First-principles data

We ran r2SCAN on CuS4Zr2 (No. 227) and found that its spin polarization P of the electric current (P < 0 for minority spin) is 0.00 %, its ħω_p (minimum over directions) is 3.24 eV, its intraband plasma frequency maximised over crystal directions is 3.24 eV, its resistivity scaling figure of merit ρ0 × λ is 21.9 10⁻¹⁶ Ω m², its resistivity–mean free path product along the most favorable axis is 21.9 10⁻¹⁶ Ω m² and its ρ0λ along the worst transport axis is 21.9 10⁻¹⁶ Ω m².
We ran r2SCAN on AsSeZr2 (No. 160) and found that its spin polarization P of the electric current (P < 0 for minority spin) is 0.00 %, its ħω_p (minimum over directions) is 3.55 eV, its intraband plasma frequency maximised over crystal directions is 4.48 eV, its resistivity scaling figure of merit ρ0 × λ is 14.0 10⁻¹⁶ Ω m², its resistivity–mean free path product along the most favorable axis is 10.4 10⁻¹⁶ Ω m² and its ρ0λ along the worst transport axis is 16.9 10⁻¹⁶ Ω m².